crystal & space group & system & theory & remark & result & measured \\
\hline
Y4SnSbTe2 & P2/m & - & r²SCAN+rVV10 & - & orbital-resolved DOS at E_F for Te 5p (eV⁻¹ per Te atom) 0.054 & - \\
Ta2N(10-10) (P-31m)/ScAlN2(010) (Pmc2_1) [wurtzite (10-10)] interface & - & - & r²SCAN+rVV10 & - & shortest interatomic distance across the interface 2.03 Å; interface dipole barrier 2.00 eV & - \\
cubic NiCoCr4S8 & No. 216 & - & r²SCAN+U & without LO-TO splitting & highest-frequency Γ mode without LO–TO splitting 383 cm^-1 & - \\
SmIrSi3 & I4mm & - & r²SCAN + spin-orbit coupling & The undoped crystal's own electrons and holes change the coefficient by 10 μV/K or more up to 10²¹ per cm³ at 300 K, up to 10²¹ at 600 K and up to 10²¹ at 900 K, and the second set's often at heavier doping and lower temperature too. Those values hang on the overlap, and on giving electrons and holes the same relaxation time. In the DFT code and without spin-orbit coupling, HSE06 gives these bands no gap & undoped Seebeck coefficient α at 300 K (scattering rate ∝ DOS) 5 μV K⁻¹; undoped Seebeck coefficient α at 600 K (scattering rate ∝ DOS) 12 μV K⁻¹; undoped Seebeck coefficient α at 900 K (scattering rate ∝ DOS) 16 μV K⁻¹ & - \\
orthorhombic SnO (tin(II) oxide) & No. 31 & - & GW (G₀W₀@r²SCAN) & - & calculated bandgap energy 2.5 eV & SnO (P4/nmm): band gap 0.7 eV \\
rhombohedral BaCaPtAl & No. 160 & - & r²SCAN+rVV10 & - & reflectance (λ = 450 nm) 53 %; reflectance (λ = 550 nm) 56 %; reflectance (λ = 633 nm) 63 %; reflectance (λ = 650 nm) 64 % & - \\
monoclinic ZnGa2As2 & No. 6 & - & r²SCAN+rVV10 & - & calculated bandgap energy 0.0 eV & - \\
tetragonal LaCdAsO & No. 129 & - & r²SCAN+rVV10 & - & formation energy per atom -2.0 eV/atom & - \\
Ba2IrO5 & Pnma & neutral Ir vacancy, Ir-rich & r²SCAN & - & defect formation energy 5.9 eV & - \\
stibivanite (VSb2O5) & No. 15 & temperature: 300 K & r²SCAN+U & - & v_median of heat carriers along the axis of smallest κ 1.2 km/s; median phonon scattering time for heat-carrying modes in the direction of poorest heat conduction 8.0 ps & - \\
orthorhombic CdHg2S3 & No. 44 & - & MACE-MPA-0 (machine-learned potential) & - & bulk modulus B_0 49 GPa & - \\
triclinic AuSbF6 & No. 2 & - & r²SCAN & - & formation energy per atom -2.0 eV/atom & - \\